Computed values

Crystal; Space group; Theory; Result
YI; P-3m1; vdW-DF-cx; "cell volume V (Z = 2) 136.7 Å³; volume per atom 34.18 Å³"
VNi6Sn; P4/mmm; r²SCAN; "volume of the conventional unit cell 93.68 Å³; number of atoms in the cell 8"
CdHg2Te3; P3m1; TM; unit cell volume (6 atoms) 208.0 Å³
Sc4RuCo; I422; GGA-PBEsol; unit-cell volume (12 atoms) 222.9 Å³
TlTaO4; P2/c; r²SCAN; "unit cell volume 154.8 Å³; number of atoms in the cell 12"
BaLaLuReSiO3; P4/nmm; r²SCAN; "cell volume (Z = 2) 282.2 Å³; volume per atom 17.64 Å³"
AgSn; P6/mmm; r²SCAN; volume of the conventional unit cell (6 atoms) 143.6 Å³
LaYZnAl3; R3m; r²SCAN; "unit cell volume (hexagonal axes, 18 atoms) 376.9 Å³; volume per atom 20.94 Å³"
ZrSn2PtSe8; C2/m; MACE-MPA-0 (machine-learned potential); "unit cell volume (24 atoms) 651.5 Å³; volume per atom 27.14 Å³"
PbHg4Te3Se2; C2/m; HSE; "conventional cell volume 545.8 Å³; number of atoms in the cell 20; volume per atom 27.29 Å³"
HfTaSi; Pnma; PET-OMat-S (machine-learned potential); "cell volume V (12 atoms) 212.7 Å³; volume per atom 17.72 Å³"
strontium scandate; Cmcm; GGA-PBEsol; volume of the conventional unit cell (Z = 4) 345.9 Å³
Ta3PTe3; P63/m; r²SCAN; "conventional cell volume 324.5 Å³; number of formula units Z 2"
AgCd2GaSe4; Fmm2; PET-OMat-S (machine-learned potential); "cell volume 890.1 Å³; number of formula units Z 4; volume per atom 27.82 Å³"
KBa3CdAsS3; R3m; r²SCAN; "volume of the conventional unit cell (hexagonal axes) 894.5 Å³; number of atoms in the cell 27"
GeSc4STe6; P-3m1; r2SCAN+rVV10; "conventional cell volume (12 atoms) 333.8 Å³; volume per atom 27.82 Å³"
Mg2NiIn8; P4/mmm; r²SCAN; "unit cell volume 250.6 Å³; number of atoms in the cell 11; volume per atom 22.78 Å³"
bismuth tellurium chloride; P63mc; PBE+D3(BJ); "volume of the conventional unit cell 194.2 Å³; number of atoms in the cell 6"
Au7Ag5; C2/m; EAM (force field); "conventional cell volume 402.3 Å³; number of formula units Z 2; volume per atom 16.76 Å³"
C6H14N4O4S2; P-1; rVV10; "cell volume 300.3 Å³; number of formula units Z 1"
Hf2Zr3P2Te4; R-3m; r2SCAN+rVV10; "unit cell volume (hexagonal axes) 769.2 Å³; number of atoms in the cell 33"
Cd3Be5S4Se4; P3m1; GGA-PBEsol; unit cell volume (16 atoms) 307.0 Å³
PtNi2; C2/m; EAM (force field); "unit cell volume (12 atoms) 142.2 Å³; volume per atom 11.85 Å³"
Zn2GaO2N; Cmc21; r²SCAN; "conventional cell volume (24 atoms) 282.0 Å³; volume per atom 11.75 Å³"